Simulation summary

indium gallium antimonide InGa4Sb5 (R3m, rhombohedral), p-type carriers by HSE06 + spin-orbit coupling → maximum PF/τ at 300 K 2.4 ×10¹⁰ W/(m K² s), maximum PF/τ at 600 K 6.8 ×10¹⁰ W/(m K² s), maximum PF/τ at 900 K 14 ×10¹⁰ W/(m K² s)
Pbcn Rh2S3(001) on Ia-3d Y3Al5O12(110) by r²SCAN+rVV10 with HSE06 band edges → valence-band offset (Rh2S3 minus Y3Al5O12) 1.26 eV, conduction-band offset (Rh2S3 minus Y3Al5O12) -3.84 eV
Ca3Ge0.095Sn0.905O (Pm-3m, cubic), random solid solution by DFT-r2SCAN → average first-neighbour Ca–Ge interatomic distance 3.37 Å, average first-neighbour Ca–Sn interatomic distance 3.40 Å
sodium tin chloride Na3SnCl7 (Cm, monoclinic), (100) surface plane, another cut by r²SCAN+rVV10 → surface energy γ 0.17 J/m2
cesium thallium fluoride Cs2TlF5 (C2/m, monoclinic) by DFT-r2SCAN → minimum thallium–fluorine bond distance d_min 2.13 Å, minimum cesium–fluorine bond distance d_min 3.00 Å
Ba4MgSi2N6 (Fddd, orthorhombic), p-type carriers by r²SCAN + spin-orbit coupling → Seebeck coefficient at 900 K and a carrier concentration of 1e+18 cm⁻³ 794 μV K⁻¹, Seebeck coefficient at 900 K and a carrier concentration of 1e+19 cm⁻³ 595 μV K⁻¹, Seebeck coefficient at 900 K and a carrier concentration of 1e+20 cm⁻³ 396 μV K⁻¹, Seebeck coefficient at 900 K and a carrier concentration of 1e+21 cm⁻³ 196 μV K⁻¹
zirconium palladium antimonide Zr3Pd3Sb4 (I-43d, cubic) by DFT-r2SCAN → maximum phonon frequency 234 cm^-1, mean vibrational frequency 135 cm^-1, θ_D (from mean phonon frequency) 258 K, widest gap in the phonon density of states 12 cm^-1, vibrational energy at 0 K 25.0 meV atom⁻¹, specific isochoric heat capacity c_v at T = 298 K 0.222 J/(g K)
K2LiRhBr6 (P-3m1) by r²SCAN+rVV10 → average Bader charge of K 0.88 e, average Bader charge of Li 0.90 e, average Bader charge of Rh 0.71 e, average Bader charge of Br -0.56 e